Calculations on Pd8In (I4/mmm) with N12 yield a formation energy of -0.24 eV/atom.
Calculations on SnTaTe2 (P63/mmc) with r2SCAN+rVV10 yield a formation energy of -0.23 eV/atom.
Calculations on Tb3Ni13B2 (P6/mmm) with r²SCAN yield a formation energy of -0.42 eV/atom.
Calculations on Fe5O8 (P43212) with r2SCAN+U yield a formation energy of -1.56 eV/atom.
With r²SCAN, we obtain for MoSn2 (P6222) a formation energy of 0.06 eV/atom.
With GGA-PBEsol, we obtain for YAu2Cu3O6 (C2/m) a formation energy of -0.91 eV/atom.
Calculations on Ca3Al2O6 (R-3) with r2SCAN+rVV10 yield a formation energy of -3.26 eV/atom. When Ca3Al2O6 (Pa-3) is measured, the formation enthalpy is -3584.9 kJ/mol (298 K).
Calculations on ScTaO4 (C2/m) with BLYP yield a formation energy of -3.52 eV/atom.
With MACE-MPA-0 (machine-learned potential), we obtain for HfCoZn (Cmcm) a formation energy of -0.38 eV/atom.
With r2SCAN+rVV10, we obtain for ZnN2F2 (P-3m1) a formation energy of -1.51 eV/atom.
Calculations on Li2InGaSe2Te2 (P1) with GGA-PBEsol yield a formation energy of -0.67 eV/atom.
Calculations on NaAlSi (P4/nmm) with r²SCAN yield a formation energy of -0.15 eV/atom.
With r²SCAN, we obtain for Al2ZnN (Cmcm) a formation energy of -0.39 eV/atom.
With r2SCAN+rVV10, we obtain for Tl2HgSnSe4 (I-42m) a formation energy of -0.44 eV/atom.
Calculations on CrAs (P4/nmm) with r²SCAN yield a formation energy of -0.29 eV/atom.
Calculations on NaGeH3 (R3m) with DFT-LDA yield a formation energy of -0.13 eV/atom.
With r²SCAN, we obtain for CrF3 (R-3c) a formation energy of -3.10 eV/atom. In experiments on CrF3 (R-3c), the formation enthalpy is -3.0031 eV/atom (hexagonal, 298 K).
With r2SCAN+U, we obtain for SrBiMnSbO6 (Pc) a formation energy of -2.08 eV/atom.
Calculations on PdAsSe3 (P21/m) with r2SCAN+rVV10 yield a formation energy of -0.19 eV/atom.
With r²SCAN, we obtain for Ac3TaO7 (Cmcm) a formation energy of -3.60 eV/atom.
Calculations on Na6TeO6 (R-3) with r²SCAN yield a formation energy of -1.65 eV/atom.
With r2SCAN+rVV10, we obtain for Cs2Zr7CBr18 (R-3) a formation energy of -1.70 eV/atom.
Calculations on Mg2IrAg (P4/mmm) with r²SCAN yield a formation energy of -0.31 eV/atom.
Calculations on KCrSb (P4/nmm) with r2SCAN+rVV10 yield a formation energy of -0.31 eV/atom.
Calculations on SrAu4P2 (R-3m) with HSE yield a formation energy of -0.28 eV/atom.
Calculations on AgSi23O48 (P1) with r²SCAN yield a formation energy of -2.84 eV/atom.
Calculations on La2ZnBi4 (P-4m2) with r2SCAN+rVV10 yield a formation energy of -0.78 eV/atom.
With r²SCAN, we obtain for TaRhPdPt (I-4m2) a formation energy of -0.63 eV/atom.
Calculations on Ti3NbSe8 (R-3m) with r2SCAN+rVV10 yield a formation energy of -1.21 eV/atom.
Calculations on BeHg3S4 (P-43m) with HSE yield a formation energy of -0.44 eV/atom.
Calculations on Ti4VSi3 (I4/mcm) with r2SCAN+rVV10 yield a formation energy of -0.80 eV/atom.
With r2SCAN+rVV10, we obtain for Ba2Mg2Bi3 (C2/m) a formation energy of -0.88 eV/atom.